Computed values

Co3B on α-Ga2O3(0001); r2SCAN with HSE06 band edges (remark: this method failed its lab check); n-SBH 0.50 eV; p-SBH 4.12 eV
NbRh on 6H-SiC(0001); r2SCAN with HSE06 band edges (remark: this method failed its lab check); n-SBH 0.96 eV; p-SBH 1.95 eV
Zr3GeO8(101) (I-42m) contacted by Pt6Si5(001) (P21/m); r2SCAN+rVV10 with HSE06 band edges (remark: this method failed a lab check: a barrier's change between two metals on one substrate); n-SBH 1.55 eV; p-SBH 4.17 eV
P-6m2 LiPd(10-10) on F-43m TaRuSb(110); r2SCAN+rVV10 with HSE06 band edges (remark: this method failed a lab check: a barrier's change between two metals on one substrate); n-SBH 0.76 eV; p-SBH 0.49 eV